Computed values

FrCuHfSe3 in P21/m, no. 11 by r²SCAN+rVV10 → nearest neighbours (Cu–Se) 2.43 Å, nearest neighbours (Hf–Se) 2.59 Å, nearest neighbours (Fr–Se) 3.60 Å